Calculated properties

- Li2SiO3 (Cmc21): AM05 volume of the unit cell 240.6 Å³, number of formula units Z 4
- hafnium pyroarsenate (R-3, rhombohedral): HSE06 unit cell volume (hexagonal axes, Z = 3) 522.0 Å³
- black dioptase (CuSiO3) (R-3): r2SCAN+U unit-cell volume (hexagonal axes) 1405 Å³, number of formula units Z 18
- Al3B5N8 (Pm, monoclinic): rev-vdW-DF2 unit cell volume 170.6 Å³, number of formula units Z 1
- NbPd6Ag (P4/mmm): r2SCAN unit cell volume (8 atoms) 123.3 Å³, volume per atom 15.41 Å³
- rhodium (Fd-3m, cubic): LDA (remark: doubtful) volume of the conventional unit cell (24 atoms) 338.2 Å³
- barium strontium fluoride (BaSrF2) (R-3m, rhombohedral): r2SCAN+SOC cell volume V (hexagonal axes) 340.7 Å³, number of formula units Z 3, volume per atom 28.39 Å³
- VCrNi8 intermetallic (P4/m, tetragonal): HSE06 conventional cell volume (Z = 1) 105.9 Å³
- lutetium scandium indium sulfide (LuScIn4S8) (C2/m, monoclinic): HISS unit cell volume (28 atoms) 659.5 Å³, volume per atom 23.55 Å³
- SbGaAs2 (Cm): LDA volume of the conventional unit cell 596.9 Å³, number of formula units Z 6, volume per atom 24.87 Å³
- BaCaBiSbO6 (R3, rhombohedral): r2SCAN+D3(BJ) volume of the conventional unit cell (hexagonal axes) 444.0 Å³, number of atoms in the cell 30, volume per atom 14.80 Å³
- manganese vanadium nitride (MnVN2) (P4/mmm, tetragonal): r2SCAN cell volume V 36.44 Å³, number of atoms in the cell 4
- cesium rubidium silver telluride (CsRbAg6Te4) (C2/m, monoclinic): r2SCAN unit cell volume 911.0 Å³, number of atoms in the cell 24
- Ge2SeI2 (R-3m, rhombohedral): r2SCAN+rVV10 cell volume (hexagonal axes) 443.7 Å³, number of formula units Z 3
- sodium lutetium silver iodide (Na2LuAgI6) (Fm-3m, cubic): PBEsol unit cell volume 1590 Å³, number of formula units Z 4, volume per atom 39.74 Å³
- radium iron oxide (Ra2FeO4) (I4/mmm, tetragonal): r2SCAN cell volume (Z = 2) 223.9 Å³, volume per atom 15.99 Å³